1. TlTbTe4 (P4/nbm): r2SCAN (remark: 4f moments left out) magnetic moment 0.00 μB/formula unit
2. SrCdGe (P63/mmc): r2SCAN magnetic moment 0.00 μB/formula unit
3. hexagonal GaTaO<sub>2</sub> (P-6m2): r2SCAN magnetic moment 0.00 μB/formula unit
4. monoclinic CuScTe<sub>2</sub> (C2/m): HSE06+D3 magnetic moment 0.00 μB/formula unit